DFT results

Crystal	System	Functional	E$_{b}$ (C$_\text{O}^{3+}$ + Nb$_\text{Hf}^{1+}$ -> (C$_\text{O}$–Nb$_\text{Hf}$)$^{4+}$, > 0 is attractive) [eV]	E$_{b}$ (C$_\text{O}^{2+}$ + Nb$_\text{Hf}^{1+}$ -> (C$_\text{O}$–Nb$_\text{Hf}$)$^{3+}$, > 0 is attractive) [eV]	E$_{b}$ (C$_\text{O}^{1+}$ + Nb$_\text{Hf}^{1+}$ -> (C$_\text{O}$–Nb$_\text{Hf}$)$^{2+}$, > 0 is attractive) [eV]	E$_{b}$ (C$_\text{O}^{2-}$ + Nb$_\text{Hf}^{1+}$ -> (C$_\text{O}$–Nb$_\text{Hf}$)$^{1-}$, > 0 is attractive) [eV]	E$_{b}$ (C$_\text{O}^{2-}$ + Nb$_\text{Hf}^{0}$ -> (C$_\text{O}$–Nb$_\text{Hf}$)$^{2-}$, > 0 is attractive) [eV]	E$_{b}$ (C$_\text{O}^{2-}$ + Nb$_\text{Hf}^{1-}$ -> (C$_\text{O}$–Nb$_\text{Hf}$)$^{3-}$, > 0 is attractive) [eV]
m-hafnium(IV) oxide	carbon–niobium complex (C$_\text{O}$–Nb$_\text{Hf}$)	HSE06	-0.24	0.54	0.77	1.71	0.49	-0.47